- Mg₂NbPt₉ intermetallic in P4/mmm: DFT (r2SCAN) unit cell volume 183.6 Å³, number of atoms in the cell 12
- Bi2NiMnO6 in R3: r²SCAN+U cell volume V (hexagonal axes, 30 atoms) 355.5 Å³
- barium zinc arsenide (BaZn₂As₂) in P4/mmm: PET-MAD-S 1.6 (machine-learned potential) (remark: doubtful: it relaxed to a cell whose proportions differ from the given one's by over 8%) conventional cell volume 114.1 Å³, number of atoms in the cell 5
- thallium indium tin telluride (Tl₂In₁₀Sn₃Te₁₉) in C2: r²SCAN+rVV10 volume of the conventional unit cell 2421 Å³, number of formula units Z 2
- AlTeI in Pnnm: hybrid DFT (HSE06) unit cell volume 516.7 Å³, number of formula units Z 4, volume per atom 43.06 Å³
- Ag₃Zn intermetallic in Pm3̄m: DFT-PBEsol volume of the conventional unit cell (Z = 1) 63.96 Å³
- LuNiZnIn₄ intermetallic in P4/mmm: DFT-PBEsol unit cell volume (7 atoms) 140.0 Å³
- Rb7Fe2F11 in I4/mmm: r²SCAN+U cell volume (Z = 2) 763.2 Å³, volume per atom 19.08 Å³
- Na₂ZnSiO₄ in Pc: DFT (r2SCAN) cell volume 199.2 Å³, number of atoms in the cell 16
- Rh2PtNiAl4 in R-3m: DFT-PBEsol volume of the unit cell (hexagonal axes) 315.2 Å³, number of formula units Z 3
- sodium niobium sulfide (NaNbS₂) in P6̄m2: DFT (r2SCAN) unit-cell volume 71.63 Å³, number of atoms in the cell 4, volume per atom 17.91 Å³
- WMo₃P₆SbAs in Cm: GAM cell volume V 357.5 Å³, number of formula units Z 2, volume per atom 14.89 Å³
- InGa₂BP₄ in P4̄m2: DFT-PBEsol cell volume 151.1 Å³, number of atoms in the cell 8, volume per atom 18.88 Å³
- sodium bismuth titanium oxide (NaBiTi₂O₆) in P4mm: DFT-PBE (remark: doubtful: it relaxed to a cell whose proportions differ from the given one's by over 8%) unit-cell volume (10 atoms) 133.4 Å³
- CdHg2S2Se in R3m: r²SCAN+D4 unit cell volume (hexagonal axes) 481.8 Å³, number of atoms in the cell 18
- wurtzite InSb: PET-MAD-S 1.6 (machine-learned potential) unit-cell volume 139.9 Å³, number of atoms in the cell 4